Q: What does DFT (r2SCAN) give for NiRhCu6 in P4/mmm?
A: The electron occupation of the 3d subshell per nickel atom is 9.0, the occupied Ni 3d band center relative to the Fermi level is -1.24 eV, the electron occupation of the 4d subshell per rhodium atom is 8.7, the occupied Rh 4d band center relative to the Fermi level is -2.16 eV, the electron occupation of the 3d subshell per copper atom is 9.8 and the occupied Cu 3d band center relative to the Fermi level is -2.74 eV.

Task: estimate the r2SCAN + spin-orbit coupling result for conduction electrons in orthorhombic sodium perchlorate in Cmcm.
Answer: 600 K Seebeck coefficient when doped to 1e+18 carriers per cubic centimeter -520 μV/K, 600 K Seebeck coefficient when doped to 1e+19 carriers per cubic centimeter -324 μV/K and 600 K Seebeck coefficient when doped to 1e+20 carriers per cubic centimeter -144 μV/K

Q: What does DFT (PBEsol) give for BaCoO2H in P4/mmm?
A: The incompressibility is 135 GPa.

Task: estimate the r2SCAN with HSE06 band edges result for Ca5Si3 in contact with Si(001), with segregated Sn (remark: this method failed its lab check).
Answer: electron Schottky barrier 0.70 eV and hole Schottky barrier 0.42 eV